DFT results

CaCoB<sub>3</sub>O<sub>7</sub> (Cmme)
functional: DFT (r2SCAN)
magnetic moment per formula unit: 0.00 μB

MnGa<sub>2</sub>Se<sub>4</sub> (I-42m)
functional: hybrid DFT (HSE06)
magnetic moment per formula unit: 0.00 μB

WMoO4 (P21)
functional: DFT (r2SCAN)
magnetic moment per formula unit: 0.00 μB

NbVS3Te (P3m1)
functional: SCAN+rVV10
remark: another spin order may be lower
magnetic moment per formula unit: 0.87 μB

MoCo (R-3m)
functional: DFT-PBE
magnetic moment per formula unit: 0.00 μB

Mn5Ge3 (Im-3m)
functional: optB86b-vdW+SOC
remark: another spin order may be lower
magnetic moment per formula unit: 4.96 μB

Ti<sub>2</sub>MoBi (I4/mmm)
functional: DFT (r2SCAN)
magnetic moment per formula unit: 0.00 μB

CdI2-type MnI<sub>2</sub>
functional: HSE06+D3
remark: D3 may have made this false; in its own antiferromagnetic order
magnetic moment per formula unit: 0.00 μB

Be<sub>2</sub>AlSbTe<sub>2</sub> (Cmc2<sub>1</sub>)
functional: r2SCAN+rVV10
magnetic moment per formula unit: 0.00 μB

LiBa<sub>4</sub>Ge<sub>2</sub>ON<sub>5</sub> (P-1)
functional: DFT (r2SCAN)
magnetic moment per formula unit: 0.00 μB

BaIn<sub>2</sub>ZrSe<sub>6</sub> (C2/c)
functional: DFT (r2SCAN)
magnetic moment per formula unit: 0.00 μB

BaCoN<sub>3</sub> (C2/m)
functional: DFT (r2SCAN)
magnetic moment per formula unit: 0.00 μB

Sr2ScFe3O9 (P-3m1)
functional: hybrid DFT (HSE06)
remark: another spin order may be lower
magnetic moment per formula unit: 12.98 μB

In3CrO6 (R-3)
functional: r2SCAN+U+rVV10
remark: the magnetic order is undecided
magnetic moment per formula unit: 0.00 μB

Cu<sub>2</sub>MgSiSe<sub>4</sub> (I-42m)
functional: r2SCAN+rVV10
magnetic moment per formula unit: 0.00 μB

CoPt7 (Fm-3m)
functional: MS0
remark: doubtful: the cell isn't fully relaxed
magnetic moment per formula unit: 3.71 μB

Mn<sub>4</sub>Co<sub>8</sub>Sn<sub>3</sub>Pb (Pm-3m)
functional: r2SCAN+rVV10
remark: another spin order may be lower
magnetic moment per formula unit: 21.00 μB

RbWF<sub>6</sub> (R-3)
functional: DFT (r2SCAN)
remark: the magnetic order is undecided
magnetic moment per formula unit: 1.00 μB

Ir<sub>2</sub>CrGaO<sub>8</sub> (Immm)
functional: PBEsol+SOC
remark: doubtful: the run may have ended in a false, metastable or unconverged electronic or spin state
magnetic moment per formula unit: 0.00 μB

YCuW2O8 (P-1)
functional: hybrid DFT (HSE06)
magnetic moment per formula unit: 0.00 μB

ZnMoTeO<sub>6</sub> (P2<sub>1</sub>2<sub>1</sub>2)
functional: r2SCAN+D4
magnetic moment per formula unit: 0.00 μB

Ru9Zn6GeSb8 (Fm-3m)
functional: r2SCAN+rVV10
magnetic moment per formula unit: 0.00 μB

DyAuGe (P6<sub>3</sub>mc)
functional: DFT (r2SCAN)
remark: 4f moments left out
magnetic moment per formula unit: 0.00 μB

Ti5Te (Cmmm)
functional: DFT (r2SCAN)
magnetic moment per formula unit: 0.00 μB

Ca2VO3 (C2/m)
functional: DFT (r2SCAN)
magnetic moment per formula unit: 0.00 μB

RbInTe<sub>2</sub> (R-3m)
functional: r2SCAN+rVV10
magnetic moment per formula unit: 0.00 μB

CsBaBi (P4/nmm)
functional: r2SCAN+rVV10
magnetic moment per formula unit: 0.00 μB

GeBrF (P2<sub>1</sub>/c)
functional: r2SCAN+D4
magnetic moment per formula unit: 0.00 μB

cubic Laves phase SmRh<sub>2</sub>
functional: PBE0
remark: 4f moments left out
magnetic moment per formula unit: 0.00 μB

Nb2MoVO8 (Cmm2)
functional: DFT-PBE
remark: not the ground state; doubtful: the run may have ended in a false, metastable or unconverged electronic or spin state
magnetic moment per formula unit: 0.16 μB

CoNi<sub>2</sub>Cu (R-3m)
functional: DFT (r2SCAN)
magnetic moment per formula unit: 3.19 μB

Ti<sub>3</sub>GeO (Pm-3m)
functional: MS-B86bl
remark: doubtful; another spin order may be lower
magnetic moment per formula unit: 2.84 μB